Simulation summary

crystal  symmetry  system  functional  remark  result
CrIn2SbO8  Cmmm  on the lattice of MoIn2SbO8  DFT-r2SCAN  -  lowest optical phonon at the zone centre (negative if imaginary) -56.22 cm⁻¹
Cs2GeS4  C2/m  at 300 K  r2SCAN+rVV10  -  frequency below which heat is carried (50%) 24 cm-1; frequency below which heat is carried (90%) 51 cm-1
Al2GaInBSb5  #8  -  DFT-HSE06  -  lattice constant a 22.33 Å; lattice constant b 4.246 Å; lattice constant c 6.056 Å; density 5.152 g/cm³; mean distance to the nearest neighbour 2.531 Å; β of the conventional cell 105.6 °
C6H20Cl2N4O4S  C2/c  -  r2SCAN+rVV10  -  electron effective mass 2.10 m_e
cesium lithium osmium bromide (CsLi2OsBr8)  #2  -  r2SCAN+rVV10  -  quadrupole coupling size (Li) 0.079 MHz; highest NQR line (Li) 0.043 MHz
zirconium titanium fluoride (Zr3TiF15)  #15  -  DFT-HSE06  -  theoretical least direct gap 3.11 eV
Ag2CuSeBr2  Imm2  (011) surface  DFT-r2SCAN  -  surface energy 0.16 J/m2
holmium cobalt indium germanide (Ho7Co4InGe12)  #83  -  DFT-r2SCAN  -  quadrupole coupling size (In) 198 MHz; highest NQR line (In) 33.0 MHz
ZrHTeI  #160  -  r2SCAN+rVV10  -  bulk over shear modulus 1.58; longitudinal sound speed 3.30 km/s; transverse sound speed 1.93 km/s; mean sound speed 2.14 km/s; Debye temperature 224 K; minimum lattice thermal conductivity 0.49 W/(m K)
Mg-Ag-Pd-Al compound Mg2Ag3PdAl4  #1  ε_[100] = +1.6%, uniaxial  DFT-r2SCAN  -  longest distance from Pd to its first shell of neighbours 3.071 Å; mean transverse strain -0.528 %
Ca2FeSbO6  P21/c  neutral Fe vacancy, 40-atom cell  DFT-r2SCAN  not the ground state  net spin moment of the cell 12 μB; largest spin moment on one atom 4.039 μB
Ni-Pd-Pt compound Ni3Pd2Pt  #2  -  DFT-r2SCAN  -  nearest neighbours (Ni–Ni) 2.50 Å; nearest neighbours (Ni–Pt) 2.55 Å; nearest neighbours (Ni–Pd) 2.56 Å
In0.5625Al0.4375As0.625P0.375/In0.875Ga0.125As0.6875P0.3125 heterojunction on a (001) InP substrate  -  -  HSE06+SOC  -  electron barrier from the first layer into the second -0.609 eV; hole barrier from the first layer into the second -0.294 eV; theoretical first layer's gap 1.572 eV; theoretical second layer's gap 0.668 eV
C8H14ClNO  #4  -  r2SCAN+rVV10  -  bulk over shear modulus 2.82; longitudinal sound speed 3.95 km/s; transverse sound speed 1.94 km/s; mean sound speed 2.18 km/s; Debye temperature 312 K; minimum lattice thermal conductivity 1.0 W/(m K)
BaLaMgRuO6  I-4  -  DFT-r2SCAN  -  gap slope with pressure -11.3 meV/GPa; theoretical gap slope with log volume 1.70 eV; theoretical least direct gap slope with log volume 1.52 eV; log moment slope with log volume 0.15; hydrostatic bulk modulus 151 GPa
Hf-Zr-Ni compound HfZrNi  #69  -  DFT-r2SCAN  -  colour CIELAB (L*) 82; colour CIELAB (a*) 1; colour CIELAB (b*) 5; colour CIELAB (C*) 5
V-Pd compound V2Pd  #129  neutral N at an interstitial site (N_i), periodic cell with 24 atoms  MVS  -  density of states within about 0.4 eV of the Fermi level 0.773 states/eV per atom
Zn2AsO5H  #2  -  DFT-r2SCAN  -  elastic constant (C11) 116 GPa; elastic constant (C12) 53.2 GPa; elastic constant (C13) 53.9 GPa; elastic constant (C22) 139 GPa; elastic constant (C23) 50.1 GPa; elastic constant (C33) 105 GPa
calcium titanium nitride (Ca4TiN4)  #2  (101)-oriented surface, Ca termination above CaN, from the bulk band edges  DFT-HSE06  -  surface ionization energy 2.34 eV
magnesium ruthenium nickel carbide (MgRuNi2C)  #123  -  DFT-r2SCAN  -  bulk modulus 206 GPa
BaFe2Se4O12  #13  -  r2SCAN+U  -  Neel temperature 22 K; mean field temperature 38 K; Curie Weiss temperature -65 K; magnon bandwidth 5.0 meV; fastest magnon speed 2.9 km/s; slowest magnon speed 1.5 km/s
KCsPF6  #156  -  DFT-r2SCAN  doubtful: it relaxed to a cell whose proportions differ from the given one's by over 8%  lowest optical phonon at the zone centre (negative if imaginary) -82.51 cm⁻¹
Ti-Cr compound Ti2Cr  #63  +2.4% [010] uniaxial strain, lateral dimensions fixed  DFT (LDA)  -  density of states within about 0.2 eV of the Fermi level 1.519 states/eV per atom
C3H3BrN2O3  #11  -  r2SCAN+D3(BJ)  -  shear modulus (Hill average) 6.34 GPa; Young's modulus (Hill average) 16.14 GPa; Poisson's ratio (Hill average) 0.273